{"formula": "Ba3Pt7In2", "sg": "R-3m", "xc": "r2SCAN meta-GGA", "C_abs/V of a small sphere in water (400–700 nm) [μm²/μm³]": 20, "C_abs/V of a small sphere in water (700–1350 nm) [μm²/μm³]": 5.1}
{"formula": "O5U2", "sg": "C2/c", "xc": "r2SCAN+U shifted to the HSE06 gap", "E_onset (direct absorption, α = 1/μm) [eV]": 3.86, "theoretical absorption onset energy minus bandgap [eV]": 0.73, "E_onset (direct absorption, α = 10/μm) [eV]": 5.27, "linear absorption coefficient (direct transitions, 589 nm) [per μm]": 0.00, "ideal PCE at 0.5 μm absorber thickness (direct transitions only) [%]": 0.4}